With OFR2, we obtain for MnFe11Ir4 in Pm-3m, cubic (remark: another spin order may be lower) a total magnetic moment of 35.42 μB/formula unit.
Calculations on VNiSb2 in Pnma, orthorhombic with r2SCAN meta-GGA yield a total magnetic moment of 0.00 μB/formula unit.